Computed values

LiMnSb (space group P4/nmm), at 300 K
functional: r2SCAN meta-GGA
frequency below which heat is carried in 100 nm grains (50%): 60 cm-1
frequency below which heat is carried in 100 nm grains (90%): 154 cm-1

monoclinic BiSAt (space group P21/m, monoclinic)
functional: r2SCAN+rVV10 shifted to the HSE06 gap
calculated onset above band gap: 0.22 eV
onset of direct absorption at 10 per μm: 2.35 eV
direct absorption at 589 nm: 1.0 per μm
efficiency of an ideal solar cell 0.5 μm thick by direct absorption: 18.7 %